First-principles data

r2SCAN meta-GGA run on Y₂Cu₃ZnGe₄ in P4̄m2, #115 finished: optical absorption per unit volume of a small spherical particle in water between 400 and 700 nm = 13 μm²/μm³, optical absorption per unit volume of a small spherical particle in water between 700 and 1350 nm = 5.3 μm²/μm³
r2SCAN meta-GGA run on WRu₄Al₃ in I4/mmm, #139 finished: optical absorption per unit volume of a small spherical particle in water between 400 and 700 nm = 7.0 μm²/μm³, optical absorption per unit volume of a small spherical particle in water between 700 and 1350 nm = 3.5 μm²/μm³
r2SCAN meta-GGA run on BaCu6As2 in P4/mmm finished: optical absorption per unit volume of a small spherical particle in water between 400 and 700 nm = 21 μm²/μm³, optical absorption per unit volume of a small spherical particle in water between 700 and 1350 nm = 8.9 μm²/μm³
r2SCAN meta-GGA run on Ti₆Ru₅Ga in Immm, #71 finished: optical absorption per unit volume of a small spherical particle in water between 400 and 700 nm = 7.4 μm²/μm³, optical absorption per unit volume of a small spherical particle in water between 700 and 1350 nm = 3.0 μm²/μm³